{"formula": "aluminum(110)/single-layer hafnium disulfide contact", "xc": "r2SCAN+rVV10", "unrelaxed work of separation [J/m²]": 0.737, "spacing [Å]": 2.39, "work function of the contact [eV]": 4.12, "change of vacuum level on adding the sheet [eV]": 0.919}
{"formula": "titanium(0001)/single-layer α-In2Se3 (octahedral indium down) contact", "xc": "r2SCAN+rVV10", "remark": "the sheet didn't stay whole", "unrelaxed work of separation [J/m²]": 6.19, "spacing [Å]": 1.86, "work function of the contact [eV]": 4.58, "change of vacuum level on adding the sheet [eV]": 0.199}
{"formula": "titanium(0001)/single-layer palladium disulfide contact", "xc": "r2SCAN+rVV10", "remark": "the sheet didn't stay whole", "unrelaxed work of separation [J/m²]": 7.40, "spacing [Å]": 1.45, "work function of the contact [eV]": 4.61, "change of vacuum level on adding the sheet [eV]": 0.785}
{"formula": "niobium diselenide/single-layer germanium monosulfide contact", "xc": "r2SCAN+rVV10", "unrelaxed work of separation [J/m²]": 0.327, "spacing [Å]": 3.17, "work function of the contact [eV]": 5.748, "change of vacuum level on adding the sheet [eV]": -0.420}
{"formula": "platinum(100)/single-layer tungsten diselenide contact", "xc": "r2SCAN+rVV10", "unrelaxed work of separation [J/m²]": 1.320, "spacing [Å]": 2.42, "work function of the contact [eV]": 5.792, "change of vacuum level on adding the sheet [eV]": -1.276}
{"formula": "yttrium(0001)/single-layer gallium telluride contact", "xc": "r2SCAN+rVV10", "remark": "the sheet didn't stay whole", "unrelaxed work of separation [J/m²]": 2.78, "spacing [Å]": 2.38, "work function of the contact [eV]": 3.34, "change of vacuum level on adding the sheet [eV]": 1.23}
{"formula": "magnesium(0001)/single-layer zirconium triselenide contact", "xc": "r2SCAN+rVV10", "remark": "the sheet didn't stay whole", "unrelaxed work of separation [J/m²]": 1.283, "spacing [Å]": 2.513, "work function of the contact [eV]": 3.856, "change of vacuum level on adding the sheet [eV]": 1.031}
{"formula": "iron(100)/single-layer α-In2Se3 (tetrahedral indium down) contact", "xc": "r2SCAN+rVV10", "remark": "the sheet didn't stay whole", "unrelaxed work of separation [J/m²]": 4.15, "spacing [Å]": 1.52, "work function of the contact [eV]": 3.83, "change of vacuum level on adding the sheet [eV]": 1.66}